NaCaGeO<sub>4</sub>H (space group P2<sub>1</sub>, monoclinic) by r2SCAN → unsigned quadrupole coupling constant (QCC) of Ca 1.64 MHz, maximum calcium nuclear quadrupole resonance (NQR) frequency 0.345 MHz, V<sub>zz</sub> at the Ge nucleus 8.51 ×10²¹ V/m², asymmetry parameter η of the Ge EFG tensor 0.26, unsigned quadrupole coupling constant (QCC) of Ge 40.3 MHz, maximum germanium nuclear quadrupole resonance (NQR) frequency 6.68 MHz